intermetallic CaTi4Ir5 (space group P4/mmm, #123) | r²SCAN | shear modulus: 77.9 GPa | Young's modulus: 205 GPa | Poisson ratio: 0.32 | density: 12.5 g/cm³ | hydrostatic bulk modulus: 186 GPa | universal anisotropy index: 0.10
intermetallic NiPt4Ag (space group P4/mmm, #123) | r²SCAN | shear modulus: 76.0 GPa | Young's modulus: 204 GPa | Poisson ratio: 0.34 | density: 17.6 g/cm³ | hydrostatic bulk modulus: 218 GPa | universal anisotropy index: 0.47